First-principles data

SnSi7 (R3) / PBEsol / conventional cell volume (hexagonal axes) 462.0 Å³ / number of atoms in the cell 24
Ta₂S₅ (C2/c) / SevenNet-l3i5+D3(BJ) (machine-learned potential) / conventional cell volume 567.0 Å³ / number of atoms in the cell 28 / volume per atom 20.25 Å³
GaZnScO₄ (R3m) / MACE-MPA-0 (machine-learned potential) / conventional cell volume (hexagonal axes) 254.2 Å³ / number of formula units Z 3
HgPb₅Se₆ (C2/m) / PET-MAD-S 1.6 (machine-learned potential) / conventional cell volume (Z = 2) 688.4 Å³ / volume per atom 28.68 Å³
Na₃KRb₂F₆ (C2) / PBEsol / conventional cell volume 415.9 Å³ / number of formula units Z 2
YbRu2P2 (I4/mmm) / r2SCAN / conventional cell volume 155.6 Å³ / number of formula units Z 2
InNi₂Ta (Fm-3m) / r²SCAN+rVV10 / conventional cell volume 227.4 Å³ / number of atoms in the cell 16 / volume per atom 14.21 Å³
GaAlY₆N₂ (Fm-3m) / PET-OMat-S (machine-learned potential) / conventional cell volume 863.8 Å³ / number of atoms in the cell 40